DFT results

* Na2Cu2TiSe4 (Cm): PBE cell volume (Z = 2) 424.1 Å³
* TiRhAs (Pnma, no. 62): r²SCAN cell volume 179.3 Å³, number of formula units Z 4
* LaThCo$_4$ (R3m, no. 160): r²SCAN cell volume (hexagonal axes, Z = 3) 295.9 Å³
* Sc7Ge2Te2 (Imm2): r²SCAN cell volume (22 atoms) 492.6 Å³
* MgZrAu$_2$Sn$_2$ (I$\bar{4}$2d, no. 122): PBE cell volume 552.2 Å³, number of atoms in the cell 24
* WSe$_3$ (P4/ncc, no. 130): r2SCAN+D3(BJ) cell volume (Z = 4) 457.1 Å³, volume per atom 28.57 Å³
* LuRh3B (Pm-3m): PBEsol cell volume 70.08 Å³, number of atoms in the cell 5, volume per atom 14.02 Å³
* ScCl$_2$ (P6$_3$/mmc, no. 194): r2SCAN+D4 cell volume (Z = 2) 134.6 Å³